Calculations on MgSc3C [No. 221] with r2SCAN meta-GGA yield a magnetic moment of 0.97 μB per formula unit.
With r2SCAN meta-GGA, we obtain for Mn5Zn6Ge2SiN14 [No. 1] a magnetic moment of 0.00 μB/formula unit.
With HSEsol, we obtain for SbI3Cl6 [No. 12] a total spin moment per formula unit of 0.00 μB.
With r2SCAN+rVV10, we obtain for YLa3Sb2 [No. 71] a total magnetic moment per formula unit of 2.33 μB.
Calculations on MgHf2N3 [C2/m] with r2SCAN meta-GGA yield a net moment of 0.00 μB per formula unit.
Calculations on CsLa2Te3 [P-3m1] with BEEF-vdW yield a net moment of 0.00 μB per formula unit.
Calculations on TiMnY2O6 [No. 123] with GGA-PBE (remark: another spin order may be lower) yield a magnetic moment of 2.69 μB/formula unit.
Calculations on MAX-phase V2GeC with r2SCAN+rVV10 yield a total magnetic moment per formula unit of 0.00 μB.
Calculations on Mo2V2SSe7 [No. 156] with r2SCAN+rVV10 (remark: another spin order may be lower) yield a magnetic moment of 1.98 μB per formula unit.
Calculations on Pd3Li2H3 [No. 139] with r2SCAN meta-GGA yield a magnetic moment of 0.00 μB/formula unit.
Calculations on Ti3Hf7Sc6AsTe31 [No. 156] with r2SCAN meta-GGA yield a total magnetic moment of 0.00 μB/formula unit.
Calculations on Bi2GdO4Cl [No. 123] with r2SCAN meta-GGA yield a total spin moment of 0.00 μB/formula unit.
With r2SCAN+rVV10, we obtain for CrSeBr (chromium selenide bromide) [No. 156] a magnetic moment of 3.0 μB per formula unit.
With GGA-PBE, we obtain for CrCl2 (chromium dichloride) [No. 58] (remark: in its own antiferromagnetic order) a net moment per formula unit of 0.00 μB.
Calculations on rhombohedral calcium monouranate with r2SCAN meta-GGA yield a magnetic moment per formula unit of 0.00 μB.
Calculations on half-Heusler BiPdGd with r2SCAN meta-GGA yield a net moment of 0.00 μB/formula unit.